Computed values

Formula & Space group & Functional & Result \\
\hline
CuTa₃ & No. 123 & HSE06 & conventional cell volume (4 atoms) 66.39 Å³ \\
O₂PbSr & No. 15 & r2SCAN & unit cell volume (Z = 4) 284.8 Å³ \\
CaLaNb₂O₆ & No. 155 & r2SCAN & unit cell volume (hexagonal axes, Z = 3) 384.7 Å³; volume per atom 12.82 Å³ \\
Ni2CuSn & P4/mmm & PBEsol & conventional cell volume 51.23 Å³; number of formula units Z 1 \\
C₈H₄I₂O₂ & No. 15 & r2SCAN+D3(BJ) & cell volume (64 atoms) 939.3 Å³ \\
MnFe4In5O15 & Cmcm & r2SCAN+U+rVV10 & volume of the conventional unit cell 1170 Å³; number of formula units Z 4 \\
α-PbO & P4/nmm & r2SCAN+rVV10 & unit cell volume 79.32 Å³; number of atoms in the cell 4; volume per atom 19.83 Å³ \\
GdPd₃ & No. 221 & HSE06+D3 & unit cell volume (4 atoms) 65.84 Å³ \\
Br₄FRb₅ & No. 79 & r2SCAN+rVV10 & volume of the unit cell 729.2 Å³; number of atoms in the cell 20 \\
Ca4PbGeO8 & Cmmm & r2SCAN & unit-cell volume (Z = 2) 372.9 Å³ \\
Ca₂Cl₆Pb & No. 174 & r2SCAN+rVV10 & unit cell volume 206.9 Å³; number of formula units Z 1; volume per atom 22.99 Å³ \\
Nb₂PdS₆ & No. 12 & r2SCAN+D3(BJ) & unit cell volume (18 atoms) 346.7 Å³ \\
AuCu3-type In₃Y & - & LDA & unit cell volume 91.98 Å³; number of atoms in the cell 4 \\
Cu₂Mg₃P₂S & No. 123 & AM05 & conventional cell volume 127.5 Å³; number of formula units Z 1 \\
BiO₆Sn₂Ta & No. 225 & MACE-MPA-0 (machine-learned potential) & volume of the conventional unit cell 626.3 Å³; number of atoms in the cell 40; volume per atom 15.66 Å³ \\
Cu₄Ge₂SSeTe₄ & No. 8 & PBEsol & unit cell volume 571.6 Å³; number of formula units Z 2; volume per atom 23.82 Å³ \\